Computed values

We ran HSEsol on CoAg5 [Cmmm, no. 65] (remark: not the ground state) and found that its net moment per formula unit is 2.01 μB. When PdAuSn2 [P-3m1, no. 164] is calculated with r²SCAN, the net moment per formula unit is 0.00 μB. When MnNiS4 [C2/m, no. 12] is calculated with rVV10 (remark: other calculations of this phase find no net moment), the net moment per formula unit is 2.59 μB. When Al6MoO12 [R-3, no. 148] is calculated with HSE, the net moment per formula unit is 0.00 μB. We ran rev-vdW-DF2 on AlOF (aluminum fluoride oxide) [Pmmn, no. 59] and found that its net moment per formula unit is 0.00 μB. We ran LDA on TiVO4 [I-4m2, no. 119] and found that its net moment per formula unit is 0.86 μB. We ran r²SCAN on CaEu3N2Br2 [Cm, no. 8] and found that its net moment per formula unit is 21.00 μB. We ran r²SCAN on Ta2V3Si3 [Ibam] and found that its net moment per formula unit is 0.00 μB. We ran r²SCAN on delafossite silver aluminium oxide [R-3m, no. 166] and found that its net moment per formula unit is 0.00 μB. We ran r2SCAN+rVV10 on Cs2CoVSe4 [Fddd, no. 70] and found that its net moment per formula unit is 0.00 μB. We ran r²SCAN on Li3Mn2ScSe6 [C2/m, no. 12] and found that its net moment per formula unit is 8.00 μB. We ran r²SCAN on RuO2 [Pa-3] and found that its net moment per formula unit is 0.00 μB. We ran r²SCAN on Ti3NbC3N [Pm-3m, no. 221] and found that its net moment per formula unit is 0.00 μB. When CsCu4TeSe2 [P2_1/m, no. 11] is calculated with r²SCAN, the net moment per formula unit is 0.00 μB. When Ta4Ti3VFe4 [P2/m] is calculated with PBEsol+SOC (remark: another spin order may be lower), the net moment per formula unit is 3.29 μB. We ran r²SCAN on Ba3Sr2Cr5O15 [Cmmm, no. 65] (remark: another spin order may be lower) and found that its net moment per formula unit is 10.0 μB. We ran GGA-PBE on Li2VInO4 [P2/m, no. 10] (remark: another spin order may be lower) and found that its net moment per formula unit is 2.0 μB. We ran HSE on Sm2MnRhO6 [P2_1/c, no. 14] (remark: 4f moments left out) and found that its net moment per formula unit is 0.00 μB. We ran GGA-PBE on LiSi2B [C222_1, no. 20] and found that its net moment per formula unit is 0.00 μB. When SbAsO4 [P2_1/m, no. 11] is calculated with r²SCAN, the net moment per formula unit is 0.00 μB. We ran r2SCAN+U on Mn11SiO24 [Pmmm] and found that its net moment per formula unit is 3.00 μB. When La2ZnSi3O10 [P-1] is calculated with r²SCAN, the net moment per formula unit is 0.00 μB. When TmPt4Tl [F-43m, no. 216] is calculated with r²SCAN (remark: 4f moments left out), the net moment per formula unit is 0.00 μB. When Ca3Lu2Ni2 [Cmmm, no. 65] is calculated with r²SCAN, the net moment per formula unit is 0.00 μB. When Cs2AgPuCl6 [Fm-3m, no. 225] is calculated with r2SCAN+rVV10, the net moment per formula unit is 5.0 μB. We ran r2SCAN+rVV10 on KYI3 [P6322] and found that its net moment per formula unit is 0.00 μB. When LuFe2P2 [I4/mmm, no. 139] is calculated with r²SCAN, the net moment per formula unit is 0.00 μB. When CaZnMn4Se8 [F-43m, no. 216] is calculated with r²SCAN (remark: not the ground state), the net moment per formula unit is 16.00 μB. We ran r2SCAN+rVV10 on In2O2(C4O4) [C2/m] and found that its net moment per formula unit is 0.00 μB. When SrNi2Si [Pmmn, no. 59] is calculated with r²SCAN, the net moment per formula unit is 0.00 μB. When MgZnTi2O6 [R3, no. 146] is calculated with r2SCAN+rVV10, the net moment per formula unit is 0.00 μB. We ran r²SCAN on Ni2GaAl3O8 [P4_122, no. 91] and found that its net moment per formula unit is 0.00 μB.